| compound | space group | case | method | result |
|---|---|---|---|---|
| Ag7SiF12 | R-3 | - | DFT (r2SCAN) | closest Si–F contact distance 1.70 Å; closest Ag–F contact distance 2.18 Å |
| Na2AgAs | Cmcm | holes | HSE06 with spin–orbit coupling | thermopower at 900 K for a doping level of 1e+18 cm⁻³ 702 μV K⁻¹; thermopower at 900 K for a doping level of 1e+19 cm⁻³ 515 μV K⁻¹; thermopower at 900 K for a doping level of 1e+20 cm⁻³ 322 μV K⁻¹; thermopower at 900 K for a doping level of 1e+21 cm⁻³ 154 μV K⁻¹ |